Calculated properties

Task: estimate the HSE06 result for arsenic substituting for tellurium next to arsenic substituting for tellurium in CdTe (remark: the host may rearrange around As_Te–As_Te(0)).
Answer: Eb (positive if bound) for neutral pair from neutral constituents 0.45 eV

Q: What does r2SCAN give for Sc on Al's site next to a vacancy of Al in wurtzite AlN (P63mc) (remark: Sc_Al–v_Al can rearrange into a lower defect; v_Al can rearrange into a lower defect)?
A: The Eb (positive if bound) for Sc_Al^× + V_Al^• -> (Sc_Al–V_Al)^• is -0.04 eV, the Eb (positive if bound) for Sc_Al^× + V_Al^× -> (Sc_Al–V_Al)^× is 0.03 eV, the Eb (positive if bound) for Sc_Al^× + V_Al′ -> (Sc_Al–V_Al)′ is 0.24 eV, the Eb (positive if bound) for Sc_Al^× + V_Al′′ -> (Sc_Al–V_Al)′′ is 0.22 eV and the Eb (positive if bound) for Sc_Al^× + V_Al′′′ -> (Sc_Al–V_Al)′′′ is 0.32 eV.

Task: estimate the HSE06 result for substitutional sulfur next to a chlorine interstitial defect in Si.
Answer: Eb (positive if bound) for Fermi level at the valence band maximum 0.57 eV, Eb (positive if bound) for Fermi level in the middle of the gap 1.68 eV, Eb (positive if bound) for Fermi level at the conduction band minimum 2.10 eV and Eb (positive if bound) for neutral pair from neutral constituents 2.10 eV

Task: estimate the PBE0 result for nitrogen substituting for oxygen next to yttrium substituting for lanthanum in hexagonal La2O3.
Answer: Eb (positive if bound) for N_O^× + Y_La^× -> (N_O–Y_La)^× 0.05 eV and Eb (positive if bound) for N_O′ + Y_La^× -> (N_O–Y_La)′ 0.00 eV